[r2SCAN+rVV10] Ca₃I₃Sb [I4₁32]: work of adhesion to Ag(001) (r2SCAN+rVV10) = 0.75 J/m2, r2SCAN+rVV10 interfacial energy with Ag(001) = 0.88 J/m2, adhesion-to-cohesion ratio for contact with silver (001) at the r²SCAN-rVV10 level = 0.30